{"formula": "tetragonal Hg2AuBSe4", "sg": "I-4, tetragonal", "xc": "DFT (r2SCAN)", "volume of the conventional unit cell (Z = 2) [Å³]": 383.7}
{"formula": "monoclinic Co2KF6", "sg": "Cm, monoclinic", "xc": "r²SCAN+U", "volume of the conventional unit cell [Å³]": 250.0, "number of formula units Z": 2}
{"formula": "La3Ni4Si4", "sg": "Immm", "xc": "PET-MAD-S 1.6 (machine-learned potential)", "volume of the conventional unit cell [Å³]": 405.8, "number of formula units Z": 2}
{"formula": "rhombohedral Mo2CaN2", "sg": "R-3m, rhombohedral", "xc": "DFT (r2SCAN)", "volume of the conventional unit cell (hexagonal axes) [Å³]": 186.6, "number of formula units Z": 3, "volume per atom [Å³]": 12.44}
{"formula": "monoclinic YLa3Sb2Se2", "sg": "Pm, monoclinic", "xc": "PET-OMat-S (machine-learned potential)", "volume of the conventional unit cell [Å³]": 243.9, "number of formula units Z": 1}
{"formula": "orthorhombic NbTi3As2", "sg": "Pmc2_1, orthorhombic", "xc": "DFT (r2SCAN)", "volume of the conventional unit cell [Å³]": 192.7, "number of formula units Z": 2}
{"formula": "monoclinic GaAu2Li4As", "sg": "Cm, monoclinic", "xc": "PET-OMat-S (machine-learned potential)", "volume of the conventional unit cell [Å³]": 246.5, "number of atoms in the cell": 16, "volume per atom [Å³]": 15.41}
{"formula": "LuNbS4", "sg": "P2/c", "xc": "r²SCAN+SOC", "volume of the conventional unit cell (12 atoms) [Å³]": 253.6}